formula; symmetry; method; result
Y12Si5S28; P1; r²SCAN; net moment 0.00 μB/formula unit
Tl4TeO5; I4/m; r²SCAN+rVV10; magnetic moment 0.00 μB/formula unit